{"formula": "NiAs-type scandium monotelluride", "xc": "DFT-LDA", "cell volume V [Å³]": 95.79, "number of atoms in the cell": 4}
{"formula": "CoIr2Pd", "sg": "#160", "xc": "r2SCAN meta-GGA", "unit cell volume (hexagonal axes) [Å³]": 164.2, "number of atoms in the cell": 12}
{"formula": "hafnium germanate (HfGeO4)", "sg": "#65", "xc": "DFT (PBE)", "cell volume V [Å³]": 135.2, "number of formula units Z": 2}
{"formula": "MgZn3Se2Te2", "sg": "Cmm2", "xc": "HSE06 hybrid DFT", "unit-cell volume (16 atoms) [Å³]": 430.2}
{"formula": "monoclinic disilver carbonate", "xc": "SevenNet-0 (machine-learned potential)", "cell volume V (12 atoms) [Å³]": 162.3, "volume per atom [Å³]": 13.53}
{"formula": "Al8Au3Ni", "sg": "#221", "xc": "r2SCAN+rVV10", "unit-cell volume [Å³]": 206.3, "number of formula units Z": 1}
{"formula": "CuInSn", "sg": "#131", "xc": "PET-MAD-S 1.6 (machine-learned potential)", "conventional cell volume [Å³]": 128.8, "number of formula units Z": 2}
{"formula": "Mo5Si2", "sg": "#139", "xc": "r2SCAN meta-GGA", "volume of the unit cell (14 atoms) [Å³]": 205.2}